Simulation summary

Compound & Space group & System & Theory & γ [mJ/(mol K²)] \\
\hline
Re2VS4Te2 & P3m1 & - & PBEsol+DMFT & 32.130 \\
CrTa$_{12}$ (10-11) & R-3m & 4.6 Å thick layer & PBEsol+DMFT & 45.12 \\
PtRhSi & F-43m & - & PBEsol+DMFT & 2.385 \\
AgCl$_{6}$CuTl$_{2}$ & I4/mmm & - & PBEsol+DMFT & 6.14 \\
Nb$_{4}$NiP (101) & P4/mcc & 3.8 Å thick layer & PBEsol+DMFT & 16.734 \\
HfTiZn$_{2}$ & P4mm & - & PBEsol+DMFT & 9.980 \\
Mo$_{2}$NbSe$_{6}$Te$_{2}$V & Imm2 & - & PBEsol+DMFT & 30.07 \\
FeSi$_{2}$Ta$_{2}$ & P4/mbm & - & PBEsol+DMFT & 2.415 \\
HfMoN$_{6}$Zr$_{4}$ & Pm & under uniaxial strain of +2.4% in the [001] direction & PBEsol+DMFT & 9.41 \\
Y5Rh2O12 & C2/m & - & PBEsol+DMFT & 64.60 \\
Al$_{2}$Co$_{2}$Ru & C2/m & - & PBEsol+DMFT & 49.935 \\
CoCu2Al3 & P3m1 & (11-20) surface, 6.8 Å film & PBEsol+DMFT & 21.246 \\